crystal  space group  theory  calculated band gap in one spin channel [eV]
Cs3CuF9Na2  P-3m1, No. 164  hybrid DFT (HSE06)  9.10
CrO4Pt  I41md, No. 109  hybrid DFT (HSE06)  2.62
F5O7V4  C2, No. 5  hybrid DFT (HSE06)  3.31
Ag2Ni2F7  Fd-3m  hybrid DFT (HSE06)  4.32
MoO6V2  P42/mnm, No. 136  hybrid DFT (HSE06)  3.77
Fe8O27Sr12  P-1, No. 2  hybrid DFT (HSE06)  2.31
CaEuCu2As2  P-3m1  hybrid DFT (HSE06)  0.53
MnNaS3Zr  Cmcm, No. 63  hybrid DFT (HSE06)  1.87
Ba3Fe2O9Pb  P-3m1, No. 164  hybrid DFT (HSE06)  2.20
Mn2AuSe4  C2/m  hybrid DFT (HSE06)  1.95
CsNa4Cu3F12  Im-3  hybrid DFT (HSE06)  5.67
AcCu3F12Tl2  R-3m, No. 166  hybrid DFT (HSE06)  6.19
BaCuTe3V  Cmcm, No. 63  hybrid DFT (HSE06)  1.07
AmCsCuS3  Cmcm, No. 63  hybrid DFT (HSE06)  3.89